Computed values

Within r²SCAN, cubic MgPtYZn (space group F$\bar{4}$3m, #216) is found to have an energy above hull of 103 meV/atom, a cohesive energy of 3.96 eV/atom, a states at Fermi level of 0.50 per eV per atom, an unenhanced Sommerfeld coefficient of 4.68 mJ/(mol K²), a density of 8.13 g/cm³ and a formation energy with spin-orbit coupling of -0.703 eV/atom.
Within r²SCAN, rhombohedral Ba$_{4}$O$_{6}$Pt (space group R$\bar{3}$c, #167) is found to have a vibrational entropy (50 K) of 35 J/(mol K), a vibrational entropy (100 K) of 103 J/(mol K), a vibrational entropy (200 K) of 220 J/(mol K), a vibrational entropy (298 K) of 309 J/(mol K), a vibrational entropy (600 K) of 486 J/(mol K) and a vibrational entropy (1000 K) of 624 J/(mol K).
trigonal Mn$_{8}$SiTa$_{3}$ (space group P3m1, #156) was studied in r²SCAN, where its energy above hull equals 145 meV/atom, its cohesive energy equals 4.58 eV/atom, its states at Fermi level equals 0.71 per eV per atom, its unenhanced Sommerfeld coefficient equals 20.2 mJ/(mol K²), its density equals 10.37 g/cm³ and its formation energy with spin-orbit coupling equals -0.056 eV/atom.
tetragonal Fe$_{2}$GaInIr$_{2}$Ti$_{2}$ (space group P$\bar{4}$m2, #115) was studied in r²SCAN, where its energy above hull equals 97 meV/atom, its cohesive energy equals 5.25 eV/atom, its states at Fermi level equals 0.34 per eV per atom, its unenhanced Sommerfeld coefficient equals 6.48 mJ/(mol K²), its density equals 11.03 g/cm³ and its formation energy with spin-orbit coupling equals -0.470 eV/atom.
orthorhombic NiSeTe (space group Pmn2$_{1}$, #31) was studied in PBEsol+DMFT, where its electronic heat capacity coefficient γ equals 4.095 mJ/(mol K²).
Pt2VGe (space group Pmma) was studied in r²SCAN, where its energy above hull equals 61 meV/atom, its cohesive energy equals 5.49 eV/atom, its states at Fermi level equals 0.53 per eV per atom, its unenhanced Sommerfeld coefficient equals 5.04 mJ/(mol K²), its density equals 13.82 g/cm³ and its formation energy with spin-orbit coupling equals -0.493 eV/atom.
Within r²SCAN, hexagonal MgYZn (space group P$\bar{6}$2m, #189) is found to have an energy above hull of 0.0 meV/atom, a cohesive energy of 2.75 eV/atom, a states at Fermi level of 0.71 per eV per atom, an unenhanced Sommerfeld coefficient of 5.01 mJ/(mol K²) and a density of 4.37 g/cm³.
Within r²SCAN+rVV10, monoclinic AuBrF$_{6}$ (space group P2$_{1}$, #4) is found to have a vibrational entropy (50 K) of 40.0 J/(mol K), a vibrational entropy (100 K) of 90.4 J/(mol K), a vibrational entropy (200 K) of 173.6 J/(mol K), a vibrational entropy (298 K) of 236.0 J/(mol K), a vibrational entropy (600 K) of 361.6 J/(mol K) and a vibrational entropy (1000 K) of 460.0 J/(mol K).
Within r²SCAN+rVV10, 4Ha-tantalum(IV) selenide (TaSe2) is found to have a vibrational entropy (50 K) of 10.8 J/(mol K), a vibrational entropy (100 K) of 34.5 J/(mol K), a vibrational entropy (200 K) of 74.7 J/(mol K), a vibrational entropy (298 K) of 102.3 J/(mol K), a vibrational entropy (600 K) of 153.0 J/(mol K) and a vibrational entropy (1000 K) of 190.8 J/(mol K).
Within r²SCAN+rVV10, amorphous Sb32Si13Te55 (remark: a learned potential made the glass) is found to have a vibrational entropy at 300 K of 5.60 k_B per atom and a zero-point energy of 22.5 meV/atom.
hexagonal baria (BaO) (space group P6$_{3}$/mmc, #194) was studied in r²SCAN, where its lowest optical phonon at the zone centre (negative if imaginary) equals 76.39 cm⁻¹, its mean linear thermal expansion coefficient at 300 K equals 9.384 10⁻⁶/K, its thermal expansion coefficient across the c axis at 300 K equals 5.628 10⁻⁶/K, its thermal expansion coefficient along the c axis at 300 K equals 16.90 10⁻⁶/K, its mean Grüneisen parameter at 300 K equals 1.114 and its heat capacity at constant pressure at 300 K equals 46.72 J/(mol K). In experiments on BaO (Fm-3m), the linear thermal expansion coefficient is 17.8 10⁻⁶/K (mean) and the heat capacity is 47.78 J/(mol K). In experiments on BaO (NaCl type, Fm-3m), the linear thermal expansion coefficient is 12.8 10⁻⁶/K (mean coefficient on heating, labelled alpha-1000). In experiments on BaO (cubic, Fm-3m), the linear thermal expansion coefficient is 17.8 10⁻⁶/K. In experiments on BaO (rock salt, Fm-3m), the Grüneisen parameter is 1.555 (280 K).
Within r²SCAN, monoclinic AuBa$_{2}$Sn (space group P2$_{1}$/m, #11) is found to have an energy above hull of 73 meV/atom, a cohesive energy of 3.43 eV/atom, a states at Fermi level of 0.60 per eV per atom, an unenhanced Sommerfeld coefficient of 5.68 mJ/(mol K²), a density of 6.58 g/cm³ and a formation energy with spin-orbit coupling of -0.746 eV/atom.
Within r²SCAN, Sr3Au2In3 (space group Cmcm) is found to have an energy above hull of 52 meV/atom, a cohesive energy of 3.09 eV/atom, a states at Fermi level of 0.67 per eV per atom, an unenhanced Sommerfeld coefficient of 12.64 mJ/(mol K²), a density of 7.22 g/cm³ and a formation energy with spin-orbit coupling of -0.678 eV/atom.
Within PBEsol+DMFT, LaRuZnB2 (space group I-4m2) is found to have an electronic heat capacity coefficient γ of 8.755 mJ/(mol K²).
TiP-type AsHf was studied in r²SCAN, where its energy above hull equals 0.0 meV/atom, its cohesive energy equals 5.77 eV/atom, its states at Fermi level equals 0.29 per eV per atom, its unenhanced Sommerfeld coefficient equals 1.36 mJ/(mol K²), its density equals 10.65 g/cm³ and its formation energy with spin-orbit coupling equals -1.152 eV/atom.
cubic GaIrRuSc (space group F$\bar{4}$3m, #216) was studied in r²SCAN, where its energy above hull equals 33 meV/atom, its cohesive energy equals 5.77 eV/atom, its states at Fermi level equals 0.68 per eV per atom, its unenhanced Sommerfeld coefficient equals 6.44 mJ/(mol K²), its density equals 11.35 g/cm³ and its formation energy with spin-orbit coupling equals -0.688 eV/atom.
Within PET-OMat, harmonic, on a structure that the potential relaxed and DFT didn't, monoclinic CrIrSi$_{2}$ (space group P2$_{1}$/c, #14) is found to have a ratio of the lowest phonon gap's upper edge to its lower (1 if there is no gap) by a learned potential of 1, a zero-point energy by a learned potential of 46.6 meV per atom and a vibrational entropy at 298 K by a learned potential of 98.4 J/(mol K).
Within PBEsol+DMFT, ScFe2Ga4 (space group I4/mmm) is found to have an electronic heat capacity coefficient γ of 101.15 mJ/(mol K²).
ZrNi4Ag (space group F-43m) was studied in r²SCAN, where its energy above hull equals 0.0 meV/atom, its cohesive energy equals 4.85 eV/atom, its states at Fermi level equals 0.61 per eV per atom, its unenhanced Sommerfeld coefficient equals 8.64 mJ/(mol K²) and its density equals 9.24 g/cm³.
orthorhombic In$_{2}$Sc$_{5}$Zr (space group Pbam, #55) was studied in r²SCAN, where its energy above hull equals 32 meV/atom, its cohesive energy equals 4.17 eV/atom, its states at Fermi level equals 0.71 per eV per atom, its unenhanced Sommerfeld coefficient equals 13.28 mJ/(mol K²) and its density equals 4.91 g/cm³.
Within r²SCAN, orthorhombic NO$_{3}$ReSr$_{2}$ (space group Cmcm, #63) is found to have an energy above hull of 0.0 meV/atom, a cohesive energy of 5.73 eV/atom, a states at Fermi level of 0.29 per eV per atom, an unenhanced Sommerfeld coefficient of 4.76 mJ/(mol K²), a density of 7.25 g/cm³ and a formation energy with spin-orbit coupling of -2.228 eV/atom.
Within PET-OMAD-S (machine-learned potential), trigonal AsIn$_{3}$PSb (space group P3m1, #156) is found to have a lowest optical phonon at the zone centre (negative if imaginary) of 33.07 cm⁻¹, a mean linear thermal expansion coefficient at 300 K of 3.637 10⁻⁶/K, a thermal expansion coefficient across the c axis at 300 K of 4.933 10⁻⁶/K, a thermal expansion coefficient along the c axis at 300 K of 1.046 10⁻⁶/K, a mean Grüneisen parameter at 300 K of 0.419 and a heat capacity at constant pressure at 300 K of 141.96 J/(mol K).
titanium-nickel metallic glass (54 at.% Ti and 46 at.% Ni) was studied in r²SCAN (remark: a learned potential made the glass; some cells are partly ordered), where its states at Fermi level equals 0.90 per eV per atom and its bare Sommerfeld coefficient equals 2.5 ×10⁻⁴ k_B/K per atom.
Within r²SCAN, tetragonal AgAl$_{3}$Y$_{2}$Zn$_{4}$ (space group P$\bar{4}$m2, #115) is found to have an energy above hull of 56 meV/atom, a cohesive energy of 3.15 eV/atom, a states at Fermi level of 0.34 per eV per atom, an unenhanced Sommerfeld coefficient of 8.1 mJ/(mol K²) and a density of 5.61 g/cm³.
Within r²SCAN, Mn2Ni3Pd3 (space group Pmmm) is found to have an energy above hull of 74 meV/atom, a cohesive energy of 4.33 eV/atom, a states at Fermi level of 0.57 per eV per atom, an unenhanced Sommerfeld coefficient of 10.72 mJ/(mol K²) and a density of 9.58 g/cm³.
Mg2NiPt9 (space group P4/mmm) was studied in r²SCAN, where its energy above hull equals 6 meV/atom, its cohesive energy equals 5.38 eV/atom, its states at Fermi level equals 0.92 per eV per atom, its unenhanced Sommerfeld coefficient equals 26.0 mJ/(mol K²), its density equals 17.35 g/cm³ and its formation energy with spin-orbit coupling equals -0.426 eV/atom.
Within r²SCAN, La2FeRuSi2 (space group P-4m2) is found to have an energy above hull of 75 meV/atom, a cohesive energy of 5.32 eV/atom, a states at Fermi level of 0.66 per eV per atom, an unenhanced Sommerfeld coefficient of 9.36 mJ/(mol K²) and a density of 6.52 g/cm³.
Within PBEsol+DMFT, orthorhombic Co$_{2}$Ir$_{6}$Rh (space group Immm, #71) is found to have an electronic heat capacity coefficient γ of 29.457 mJ/(mol K²).
Within r²SCAN, monoclinic Au$_{7}$Ca$_{3}$Ge$_{4}$ (space group C2/m, #12) is found to have an energy above hull of 28 meV/atom, a cohesive energy of 3.78 eV/atom, a states at Fermi level of 0.32 per eV per atom, an unenhanced Sommerfeld coefficient of 10.6 mJ/(mol K²), a density of 10.56 g/cm³ and a formation energy with spin-orbit coupling of -0.523 eV/atom.
D019 Co$_{3}$W ((0001) biaxial strain, ε$_{∥}$ = +2.4%, ε$_{⊥}$ = 0) was studied in PBEsol+DMFT, where its electronic heat capacity coefficient γ equals 17.416 mJ/(mol K²).
CaLa5Al3 (space group P63/mcm) was studied in r²SCAN, where its energy above hull equals 35 meV/atom, its cohesive energy equals 3.91 eV/atom, its states at Fermi level equals 0.97 per eV per atom, its unenhanced Sommerfeld coefficient equals 20.61 mJ/(mol K²) and its density equals 4.95 g/cm³.
Within r²SCAN, Ca2Rh3Al (space group R-3m) is found to have an energy above hull of 3 meV/atom, a cohesive energy of 4.66 eV/atom, a states at Fermi level of 0.42 per eV per atom, an unenhanced Sommerfeld coefficient of 5.94 mJ/(mol K²) and a density of 6.49 g/cm³.